First-principles data

bilayer with ZrNCl on top of PbI2 by r2SCAN+rVV10 with HSE06 band edges (remark: this method failed a lab check: barrier for holes) => valence-band offset (PbI2 minus ZrNCl) 0.630 eV
bilayer with HfSe3 on top of WSi2N4 by r2SCAN+rVV10 with HSE06 band edges (remark: this method failed a lab check: barrier for holes) => valence-band offset (WSi2N4 minus HfSe3) 0.0281 eV